formula & symmetry & system & theory & remark & result \\
\hline
Mo$_3$NiTa$_2$ & R-3m & cell parameters taken from Ta$_2$V$_3$Ni & HSE03+SOC & - & DOS near E$_F$ (about ±0.2 eV) 0.887 states/eV per atom \\
GeSi3C3Sn & Amm2 & (010) surface, 10.3 Å film & r²SCAN & doubtful & DOS near E$_F$ (about ±0.2 eV) 0.252 states/eV per atom \\
CoFe$_2$Ni$_3$ & P2/m & - & PBEsol+SOC & - & DOS near E$_F$ (about ±0.2 eV) 0.794 states/eV per atom; largest local magnetic moment (spin contribution) 2.649 μB; maximum absolute site-resolved orbital moment m$_{orb}$ 0.075 μB \\
VCrIr3Mn3 & P-6m2 & -1% uniaxial strain along [11-20] & PBEsol & - & DOS near E$_F$ (about ±0.2 eV) 1.280 states/eV per atom; E$_{strain}$ 1.705 meV atom⁻¹; σ (uniaxial, tension positive) -4.614 GPa \\
AgAuInPd & I-4m2 & biaxial ε$_∥$ = -1.2%, (100) plane & TM & - & DOS near E$_F$ (about ±0.2 eV) 0.373 states/eV per atom; average electron speed at the Fermi level 9.360 10⁵ m/s; E$_{strain}$ 1.338 meV atom⁻¹; average of the two in-plane principal stresses (tension taken as positive) -1.359 GPa \\
CaRhSb$_2$(11-20) surface & R3m & film 6.4 angstroms in thickness & mBEEF & - & DOS near E$_F$ (about ±0.2 eV) 0.483 states/eV per atom \\
AuCu$_2$In$_2$ & I4mm & - & LDA & - & DOS near E$_F$ (about ±0.2 eV) 0.361 states/eV per atom \\
MoNi$_7$ & P-6m2 & +1% (0001) biaxial strain, out-of-plane dimension fixed & r²SCAN & - & DOS near E$_F$ (about ±0.2 eV) 1.125 states/eV per atom; E$_{strain}$ 3.804 meV atom⁻¹; average of the two in-plane principal stresses (tension taken as positive) 5.305 GPa \\